| formula | theory | remark | calculated optical band gap Eg from the Tauc plot [eV] | refractive index at 633 nm |
|---|---|---|---|---|
| amorphous Si83Zr17 oxynitride with 70% N | r2SCAN with HSE06's shift | a learned potential made the glass | 3.513 | 2.070 |